Calculated properties

[DFT-r2SCAN] Er8CoGa3 (P6_3mc, no. 186): plasma energy = 0.23 eV, v_F,rms = 1.83 ×10⁵ m/s, smallest principal plasma frequency = 0.21 eV, maximum plasma frequency = 0.23 eV
[DFT-r2SCAN] Sr2Ca2Zn (I4/mmm, no. 139): plasma energy = 3.51 eV, v_F,rms = 4.17 ×10⁵ m/s, electrical resistivity times electron MFP = 18.3 ×10⁻¹⁶ Ω m², smallest principal plasma frequency = 3.37 eV, maximum plasma frequency = 3.77 eV, ρλ along the most favorable axis = 16.7 ×10⁻¹⁶ Ω m²
[DFT-r2SCAN] Y2Ir3Ge (R-3m, no. 166): plasma energy = 4.42 eV, v_F,rms = 4.75 ×10⁵ m/s, electrical resistivity times electron MFP = 12.7 ×10⁻¹⁶ Ω m², smallest principal plasma frequency = 3.72 eV, maximum plasma frequency = 5.56 eV, ρλ along the most favorable axis = 8.33 ×10⁻¹⁶ Ω m²
[DFT-r2SCAN] Co2ZrIn (Fm-3m, no. 225): plasma energy = 3.72 eV, v_F,rms = 5.48 ×10⁵ m/s, electrical resistivity times electron MFP = 20.0 ×10⁻¹⁶ Ω m²
[DFT-r2SCAN] CuGaSe2 (P3m1): plasma energy = 1.09 eV, v_F,rms = 2.64 ×10⁵ m/s, electrical resistivity times electron MFP = 127 ×10⁻¹⁶ Ω m², smallest principal plasma frequency = 0.87 eV, maximum plasma frequency = 1.18 eV, ρλ along the most favorable axis = 107 ×10⁻¹⁶ Ω m²
[r2SCAN+rVV10] Sr2N (R-3m, no. 166): plasma energy = 2.62 eV, v_F,rms = 5.14 ×10⁵ m/s, electrical resistivity times electron MFP = 36.8 ×10⁻¹⁶ Ω m², smallest principal plasma frequency = 1.00 eV, maximum plasma frequency = 3.13 eV, ρλ along the most favorable axis = 25.8 ×10⁻¹⁶ Ω m²
[DFT-r2SCAN] Nb2Cr3Si (R-3m, no. 166): plasma energy = 3.44 eV, v_F,rms = 3.62 ×10⁵ m/s, electrical resistivity times electron MFP = 16.1 ×10⁻¹⁶ Ω m², smallest principal plasma frequency = 3.41 eV, maximum plasma frequency = 3.46 eV, ρλ along the most favorable axis = 15.9 ×10⁻¹⁶ Ω m²
[DFT-r2SCAN] InGa3 (Fm-3m): plasma energy = 10.61 eV, v_F,rms = 14.6 ×10⁵ m/s, electrical resistivity times electron MFP = 6.68 ×10⁻¹⁶ Ω m²
[DFT-r2SCAN] TaNiZn (Pmma, no. 51): plasma energy = 4.25 eV, v_F,rms = 4.76 ×10⁵ m/s, electrical resistivity times electron MFP = 13.7 ×10⁻¹⁶ Ω m², smallest principal plasma frequency = 2.19 eV, maximum plasma frequency = 6.06 eV, ρλ along the most favorable axis = 7.08 ×10⁻¹⁶ Ω m²
[DFT-r2SCAN] BaSrAl4 (Imm2): plasma energy = 2.09 eV, v_F,rms = 5.74 ×10⁵ m/s, electrical resistivity times electron MFP = 68.0 ×10⁻¹⁶ Ω m², smallest principal plasma frequency = 1.59 eV, maximum plasma frequency = 2.63 eV, ρλ along the most favorable axis = 45.8 ×10⁻¹⁶ Ω m²
[DFT-r2SCAN] Ba5PdAg2O (Cmc2_1, no. 36): plasma energy = 1.54 eV, v_F,rms = 2.67 ×10⁵ m/s, electrical resistivity times electron MFP = 58.6 ×10⁻¹⁶ Ω m², smallest principal plasma frequency = 1.39 eV, maximum plasma frequency = 1.71 eV, ρλ along the most favorable axis = 53.1 ×10⁻¹⁶ Ω m²
[DFT-r2SCAN] Pd8AuSi2 (P1, no. 1): plasma energy = 3.97 eV, v_F,rms = 4.83 ×10⁵ m/s, electrical resistivity times electron MFP = 15.8 ×10⁻¹⁶ Ω m², smallest principal plasma frequency = 3.12 eV, maximum plasma frequency = 4.51 eV, ρλ along the most favorable axis = 12.6 ×10⁻¹⁶ Ω m²
[DFT-r2SCAN] VMn2As4 (C2/m, no. 12): plasma energy = 2.83 eV, v_F,rms = 4.42 ×10⁵ m/s, electrical resistivity times electron MFP = 28.2 ×10⁻¹⁶ Ω m², smallest principal plasma frequency = 1.47 eV, maximum plasma frequency = 3.65 eV, ρλ along the most favorable axis = 16.6 ×10⁻¹⁶ Ω m²
[DFT-r2SCAN] Li9Al4Sn5 (P-3m1): plasma energy = 3.36 eV, v_F,rms = 6.38 ×10⁵ m/s, electrical resistivity times electron MFP = 29.1 ×10⁻¹⁶ Ω m², smallest principal plasma frequency = 3.11 eV, maximum plasma frequency = 3.48 eV, ρλ along the most favorable axis = 28.0 ×10⁻¹⁶ Ω m²
[DFT-r2SCAN] La4Ni3Pd (Pmm2, no. 25): plasma energy = 4.12 eV, v_F,rms = 4.55 ×10⁵ m/s, electrical resistivity times electron MFP = 13.9 ×10⁻¹⁶ Ω m², smallest principal plasma frequency = 3.23 eV, maximum plasma frequency = 4.70 eV, ρλ along the most favorable axis = 10.7 ×10⁻¹⁶ Ω m²
[DFT-r2SCAN] post-perovskite CaRhO3: plasma energy = 1.82 eV, v_F,rms = 2.15 ×10⁵ m/s, electrical resistivity times electron MFP = 35.8 ×10⁻¹⁶ Ω m², smallest principal plasma frequency = 0.54 eV, maximum plasma frequency = 2.32 eV, ρλ along the most favorable axis = 22.0 ×10⁻¹⁶ Ω m²
[DFT-r2SCAN] Hf2NbNi (P4/mmm, no. 123): plasma energy = 4.69 eV, v_F,rms = 4.09 ×10⁵ m/s, electrical resistivity times electron MFP = 9.70 ×10⁻¹⁶ Ω m², smallest principal plasma frequency = 3.23 eV, maximum plasma frequency = 5.27 eV, ρλ along the most favorable axis = 7.78 ×10⁻¹⁶ Ω m²
[DFT-r2SCAN] La2PdAu3Ge4 (P-4m2): plasma energy = 4.13 eV, v_F,rms = 5.73 ×10⁵ m/s, electrical resistivity times electron MFP = 18.0 ×10⁻¹⁶ Ω m², smallest principal plasma frequency = 3.28 eV, maximum plasma frequency = 4.50 eV, ρλ along the most favorable axis = 15.1 ×10⁻¹⁶ Ω m²
[DFT-r2SCAN] Ba2BiTeO6 (Fm-3m): plasma energy = 3.21 eV, v_F,rms = 6.16 ×10⁵ m/s, electrical resistivity times electron MFP = 30.3 ×10⁻¹⁶ Ω m²
[DFT-r2SCAN] CaMg2Pt2 (I4/mmm, no. 139): plasma energy = 5.43 eV, v_F,rms = 8.40 ×10⁵ m/s, electrical resistivity times electron MFP = 14.6 ×10⁻¹⁶ Ω m², smallest principal plasma frequency = 4.44 eV, maximum plasma frequency = 6.99 eV, ρλ along the most favorable axis = 9.06 ×10⁻¹⁶ Ω m²
[DFT-r2SCAN] BaMgNiGa2 (P4/mmm, no. 123): plasma energy = 2.78 eV, v_F,rms = 4.27 ×10⁵ m/s, electrical resistivity times electron MFP = 29.9 ×10⁻¹⁶ Ω m², smallest principal plasma frequency = 2.60 eV, maximum plasma frequency = 2.87 eV, ρλ along the most favorable axis = 27.4 ×10⁻¹⁶ Ω m²
[DFT-r2SCAN] RhCu2Al7 (P4/mnc): plasma energy = 3.44 eV, v_F,rms = 5.61 ×10⁵ m/s, electrical resistivity times electron MFP = 25.1 ×10⁻¹⁶ Ω m², smallest principal plasma frequency = 2.74 eV, maximum plasma frequency = 3.74 eV, ρλ along the most favorable axis = 21.8 ×10⁻¹⁶ Ω m²
[DFT-r2SCAN] ScNiPd (C2/m, no. 12): plasma energy = 4.04 eV, v_F,rms = 4.86 ×10⁵ m/s, electrical resistivity times electron MFP = 15.6 ×10⁻¹⁶ Ω m², smallest principal plasma frequency = 3.34 eV, maximum plasma frequency = 4.83 eV, ρλ along the most favorable axis = 11.1 ×10⁻¹⁶ Ω m²
[DFT-r2SCAN] Ta4Ru5Ge (P4/mmm, no. 123): plasma energy = 4.61 eV, v_F,rms = 4.26 ×10⁵ m/s, electrical resistivity times electron MFP = 11.2 ×10⁻¹⁶ Ω m², smallest principal plasma frequency = 2.53 eV, maximum plasma frequency = 5.35 eV, ρλ along the most favorable axis = 8.58 ×10⁻¹⁶ Ω m²
[r2SCAN+rVV10] GeTaS3 (Pnma, no. 62): plasma energy = 2.17 eV, v_F,rms = 3.69 ×10⁵ m/s, electrical resistivity times electron MFP = 41.9 ×10⁻¹⁶ Ω m², smallest principal plasma frequency = 0.49 eV, maximum plasma frequency = 3.69 eV, ρλ along the most favorable axis = 15.0 ×10⁻¹⁶ Ω m²
[r2SCAN+rVV10] InSn2Bi (P4/mmm): plasma energy = 9.39 eV, v_F,rms = 13.2 ×10⁵ m/s, electrical resistivity times electron MFP = 7.65 ×10⁻¹⁶ Ω m², smallest principal plasma frequency = 9.35 eV, maximum plasma frequency = 9.47 eV, ρλ along the most favorable axis = 7.65 ×10⁻¹⁶ Ω m²
[DFT-r2SCAN] TiFeCoSn (F-43m, no. 216): plasma energy = 3.45 eV, v_F,rms = 4.42 ×10⁵ m/s, electrical resistivity times electron MFP = 19.5 ×10⁻¹⁶ Ω m²
[r2SCAN+rVV10] La6Bi3Te2Se (C2/m, no. 12): plasma energy = 3.07 eV, v_F,rms = 5.20 ×10⁵ m/s, electrical resistivity times electron MFP = 28.3 ×10⁻¹⁶ Ω m², smallest principal plasma frequency = 2.91 eV, maximum plasma frequency = 3.33 eV, ρλ along the most favorable axis = 24.5 ×10⁻¹⁶ Ω m²
[DFT-r2SCAN] Sc10Ge3Sb3 (P-62m): plasma energy = 2.07 eV, v_F,rms = 2.21 ×10⁵ m/s, electrical resistivity times electron MFP = 27.0 ×10⁻¹⁶ Ω m², smallest principal plasma frequency = 2.03 eV, maximum plasma frequency = 2.09 eV, ρλ along the most favorable axis = 26.6 ×10⁻¹⁶ Ω m²
[DFT-r2SCAN] TiMo8 (I4/mmm, no. 139): plasma energy = 6.21 eV, v_F,rms = 6.77 ×10⁵ m/s, electrical resistivity times electron MFP = 9.33 ×10⁻¹⁶ Ω m², smallest principal plasma frequency = 5.82 eV, maximum plasma frequency = 6.91 eV, ρλ along the most favorable axis = 7.62 ×10⁻¹⁶ Ω m²
[DFT-r2SCAN] Fe3Co (C2/m, no. 12): plasma energy = 6.02 eV, v_F,rms = 6.85 ×10⁵ m/s, electrical resistivity times electron MFP = 11.2 ×10⁻¹⁶ Ω m², smallest principal plasma frequency = 5.64 eV, maximum plasma frequency = 6.27 eV, ρλ along the most favorable axis = 10.3 ×10⁻¹⁶ Ω m²
[DFT-r2SCAN] CaNi2Zn2 (I4/mmm, no. 139): plasma energy = 4.05 eV, v_F,rms = 5.10 ×10⁵ m/s, electrical resistivity times electron MFP = 16.8 ×10⁻¹⁶ Ω m², smallest principal plasma frequency = 3.24 eV, maximum plasma frequency = 4.39 eV, ρλ along the most favorable axis = 15.2 ×10⁻¹⁶ Ω m²